Computed values

Compound  Symmetry  Method  Remark  Result
Cr1 P1  P6$_3$/mmc  PBEsol+DMFT  -  γ 4.562 mJ/(mol K²)
C1 F2 Sc1 Y1  P3m1  DFT-r2SCAN  -  S$_{vib}$ at 50 K 4.5 J/(mol K); S$_{vib}$ at 100 K 23.5 J/(mol K); S$_{vib}$ at 200 K 70.0 J/(mol K); S$_{vib}$ at 298 K 108.0 J/(mol K); S$_{vib}$ at 600 K 187.0 J/(mol K); S$_{vib}$ at 1000 K 248.5 J/(mol K)
Mg1 O6 Os1 Pb1  P312  DFT-r2SCAN  -  ΔE$_{hull}$ 27 meV/atom; cohesive energy 4.79 eV per atom; N(E$_F$) 0.07 per eV per atom; Sommerfeld constant without mass enhancement 1.35 mJ/(mol K²); density ρ 7.28 g/cm3; formation energy per atom including spin-orbit coupling -1.450 eV per atom
Al3 Ca1 Pd2  Cmcm  DFT-r2SCAN  -  ΔE$_{hull}$ 71 meV/atom; cohesive energy 4.25 eV per atom; N(E$_F$) 0.39 per eV per atom; Sommerfeld constant without mass enhancement 5.46 mJ/(mol K²); density ρ 5.00 g/cm3
Ir1 Mo1 Ta1 Ti1  F$\bar{4}$3m  PBEsol+DMFT  -  γ 2.516 mJ/(mol K²)
Ga1 La3  P2$_1$/m  DFT-r2SCAN  -  ΔE$_{hull}$ 55 meV/atom; cohesive energy 3.98 eV per atom; N(E$_F$) 0.93 per eV per atom; Sommerfeld constant without mass enhancement 8.76 mJ/(mol K²); density ρ 6.57 g/cm3
Ca2RhPt3  R-3m  DFT-r2SCAN  -  ΔE$_{hull}$ 0.0 meV/atom; cohesive energy 5.36 eV per atom; N(E$_F$) 0.35 per eV per atom; Sommerfeld constant without mass enhancement 4.98 mJ/(mol K²); density ρ 11.6 g/cm3; formation energy per atom including spin-orbit coupling -0.902 eV per atom
non-crystalline Ge$_{27}$Te$_{38}$Se$_{35}$  -  r2SCAN+rVV10  a learned potential made the glass  vibrational entropy (300 K) 5.30 k_B per atom; phonon zero-point energy 23.9 meV/atom